Simulation summary

compound; symmetry; case; theory; remark; result
beta-Ga2O3; C2/m; S replacing O paired with Si replacing Ga; r2SCAN; "S_O–Si_Ga(+7) may not be converged; the host may rearrange around S_O–Si_Ga(+7)"; metastable transition level above valence band (+7/+6) -0.14 eV
C10H8Cl2N2OSV; P-1; -; r2SCAN+rVV10; -; "electrons per atom (filled shells, N 2p) 3.2; band centre from the valence band top (filled shells, N 2p) -5.55 eV; electrons per atom (filled shells, H 1s) 0.6; band centre from the valence band top (filled shells, H 1s) -6.56 eV; electrons per atom (filled shells, V 3d) 3.2; band centre from the valence band top (filled shells, V 3d) -3.17 eV"
La2OTe2; Ibam; -; r2SCAN+rVV10; -; "mean phonon frequency (La) 110 cm-1; mean phonon frequency (O) 318 cm-1; mean phonon frequency (Te) 95 cm-1"
AlTa3; P4/mmm; -; HSE06; -; density of states within about 0.2 eV of the Fermi level 0.464 states/eV per atom
Sr5P3F; P6_3/mcm; electrons as charge carriers; r2SCAN + SOC; The undoped crystal's own electrons and holes change the coefficient by 10 μV/K or more up to 10¹⁸ per cm³ at 900 K, and the second set's often at heavier doping and lower temperature too. Those values hang on the gap, and on giving electrons and holes the same relaxation time. r2SCAN usually makes a gap too narrow. HSE06 gives these bands a gap of 1.51 eV; "highest power factor over relaxation time (300 K) 14 ×10¹⁰ W/(m K² s); highest power factor over relaxation time (600 K) 23 ×10¹⁰ W/(m K² s); highest power factor over relaxation time (900 K) 33 ×10¹⁰ W/(m K² s)"
ZrRb2Br4Cl2; I4/mmm; -; r2SCAN+rVV10; -; volume 32 Å³ per atom
PaIBr3; C2/m; -; r2SCAN+rVV10; -; "electron density of states mass 15 m_e; effective density of conduction states at 300 K 1.5e+21 per cm³; distance to the next conduction band of its spin 0.06 eV; hole density of states mass 32 m_e; effective density of valence states at 300 K 4.4e+21 per cm³; distance to the next valence band of its spin 1.45 eV"
MgK4H6; P4/mnc; -; r2SCAN; -; formation energy -0.3 eV per atom